DFT results

At the PBEsol level, CaTi₃O₆ [P4/mmm, #123] shows a unit cell volume (Z = 1) of 111.4 Å³.
According to PET-OMat-S (machine-learned potential), HfNbAg2Ge4 [Imma] has a unit cell volume (32 atoms) of 564.3 Å³.
At the PBEsol level, Ruddlesden-Popper La₂CoO₄ [I4/mmm, #139] (remark: doubtful) shows a unit cell volume (14 atoms) of 179.7 Å³.
According to r²SCAN, NaYPt₂ [Fm-3m, #225] has a unit cell volume of 309.0 Å³ and a number of formula units Z of 4.
At the MACE-MPA-0 (machine-learned potential) level, Rb₂NiCl₅ [I4mm, #107] shows a unit cell volume of 488.5 Å³ and a number of atoms in the cell of 16.
According to r²SCAN, NbAuAl2 [P4/mmm] has a unit cell volume of 64.40 Å³ and a number of formula units Z of 1.
At the HSE06 level, Ga₄Ge₂TeSe [I-4, #82] shows a unit cell volume (16 atoms) of 406.2 Å³.
At the HSE06 level, LuCuGe [P6₃mc, #186] shows a unit cell volume of 108.4 Å³ and a number of atoms in the cell of 6.
At the r²SCAN+rVV10 level, ScSiBi₄ [P-1, #2] shows a unit cell volume (Z = 8) of 1420 Å³.
According to SOGGA, Sc₂Mn₃Fe [P6₃/mmc, #194] has a unit cell volume of 158.6 Å³, a number of formula units Z of 2 and a volume per atom of 13.22 Å³.
According to LDA, CdSbP [C2, #5] has a unit cell volume (Z = 4) of 300.5 Å³.
According to HISS, SnB₂TiSe₆ [R-3, #148] has a unit cell volume (hexagonal axes, 30 atoms) of 696.8 Å³.
According to PBEsol, Sc8Ir2Cu3AuIn2 [Pm] has a unit cell volume of 288.9 Å³ and a number of formula units Z of 1.
At the HSEsol level, PbCd₁₆Zn₁₅Se₃₂ [I-4m2, #119] shows a unit cell volume of 3252 Å³ and a number of atoms in the cell of 128.
According to r²SCAN, ordered Hg₀.₄Zn₀.₆S [R3m, #160] has a unit cell volume (hexagonal axes) of 659.3 Å³ and a number of atoms in the cell of 30.
At the PBE level, ordered Hf₀.₅Zr₀.₅O₂ [Pc, #7] shows a unit cell volume (12 atoms) of 137.2 Å³ and a volume per atom of 11.44 Å³.
At the r²SCAN level, RbSc₂Ti₃N₆ [P2₁/m, #11] shows a unit cell volume (24 atoms) of 353.8 Å³ and a volume per atom of 14.74 Å³.
At the r²SCAN level, Ti2GeSi3 [C222] shows a unit cell volume (24 atoms) of 347.1 Å³.
According to PET-MAD-S 1.6 (machine-learned potential), Al4PSb2As [Cm] has a unit cell volume of 405.5 Å³ and a number of formula units Z of 2.
According to PBEsol, Co₄PtCu [Pmm2, #25] has a unit cell volume of 68.80 Å³ and a number of atoms in the cell of 6.
At the LDA level, zinc-blende AlP [F-43m] shows a unit cell volume of 161.2 Å³ and a number of formula units Z of 4.
At the r²SCAN level, Ag2WS4 [I-4] shows a unit cell volume of 332.2 Å³, a number of atoms in the cell of 14 and a volume per atom of 23.73 Å³.
At the HSE06 level, Li2TeO4 [P4122] shows a unit cell volume of 303.0 Å³ and a number of atoms in the cell of 28.
According to r²SCAN, MgMn₂C [R3m, #160] has a unit cell volume (hexagonal axes) of 150.6 Å³, a number of formula units Z of 3 and a volume per atom of 12.55 Å³.
At the PET-OMat-S (machine-learned potential) level, YAuSi [P-62m] shows a unit cell volume (Z = 3) of 178.4 Å³.
At the AM05 level, Hf₂MoAu [P4/mmm, #123] shows a unit cell volume of 72.55 Å³ and a number of atoms in the cell of 4.
At the PBEsol level, Be₂SnPbAs₄ [I-4, #82] shows a unit cell volume (16 atoms) of 359.4 Å³.
At the PET-OMat-S (machine-learned potential) level, Ba₄Pt₂AuZn [P-6m2, #187] shows a unit cell volume of 322.4 Å³, a number of formula units Z of 1 and a volume per atom of 40.30 Å³.
According to r²SCAN, CdBe2O3 [P-421m] has a unit cell volume (Z = 12) of 660.2 Å³.
At the PBE level, NiAl2 [I4/mmm] shows a unit cell volume (6 atoms) of 81.09 Å³.
At the PBE+D3(BJ) level, AlBAs₂ [P-6m2, #187] shows a unit cell volume of 284.4 Å³, a number of formula units Z of 4 and a volume per atom of 17.78 Å³.
According to PBE, MgCdZn₂Te₄ [P3m1, #156] has a unit cell volume of 259.7 Å³ and a number of formula units Z of 1.